DFT results

formula & space group & functional & Bader volume averaged over Ag sites [Å^3] & Bader volume averaged over Br sites [Å^3] \\
\hline
triclinic Ag$_3$Br$_5$ & P-1 & r2SCAN+rVV10 & 21.6 & 29.8 \\